amorphous (HfO2)0.701(Al2O3)0.299; r2SCAN+rVV10 (remark: a learned potential made the glass); harmonic heat capacity (100 K): 0.133 J/(g K); harmonic heat capacity (150 K): 0.207 J/(g K); harmonic heat capacity (200 K): 0.270 J/(g K); harmonic heat capacity (250 K): 0.319 J/(g K); harmonic heat capacity (300 K): 0.356 J/(g K); harmonic heat capacity (400 K): 0.406 J/(g K)
amorphous (HfO2)0.55(ZrO2)0.26(TiO2)0.19; r2SCAN+rVV10 (remark: a learned potential made the glass); harmonic heat capacity (500 K): 0.409 J/(g K); harmonic heat capacity (600 K): 0.423 J/(g K)
amorphous Ga18Ge35Te26Se21 (at.%); r2SCAN+rVV10 (remark: a learned potential made the glass); harmonic heat capacity (500 K): 0.280 J/(g K); harmonic heat capacity (600 K): 0.281 J/(g K)
amorphous (TiO2)0.435(SiO2)0.388(Nb2O5)0.176; r2SCAN+rVV10 (remark: a learned potential made the glass); harmonic heat capacity (100 K): 0.232 J/(g K); harmonic heat capacity (150 K): 0.360 J/(g K); harmonic heat capacity (200 K): 0.461 J/(g K); harmonic heat capacity (250 K): 0.541 J/(g K); harmonic heat capacity (300 K): 0.604 J/(g K); harmonic heat capacity (400 K): 0.692 J/(g K)
amorphous W80La20 (at.%); r²SCAN (remark: a learned potential made the glass; the alloy has partly unmixed); harmonic heat capacity (500 K): 0.141 J/(g K); harmonic heat capacity (600 K): 0.142 J/(g K)
amorphous SiO1.556N0.296; r2SCAN+rVV10 (remark: a learned potential made the glass; the cells have voids); harmonic heat capacity (500 K): 0.967 J/(g K); harmonic heat capacity (600 K): 1.03 J/(g K)
amorphous Sn45Zn28Ga19In8 oxide; r2SCAN+rVV10 (remark: a learned potential made the glass); harmonic heat capacity (500 K): 0.484 J/(g K); harmonic heat capacity (600 K): 0.499 J/(g K)
amorphous (ZrO2)0.742(Y2O3)0.195(Ta2O5)0.063; r2SCAN+rVV10 (remark: a learned potential made the glass); harmonic heat capacity (100 K): 0.170 J/(g K); harmonic heat capacity (150 K): 0.265 J/(g K); harmonic heat capacity (200 K): 0.338 J/(g K); harmonic heat capacity (250 K): 0.390 J/(g K); harmonic heat capacity (300 K): 0.428 J/(g K); harmonic heat capacity (400 K): 0.475 J/(g K)